trigonal FeMnO6Sc2 (space group #157) (transition: either) was studied in HSE06 fit to orders, where its Curie-Weiss temperature from HSE06 energy mapping equals -781 K.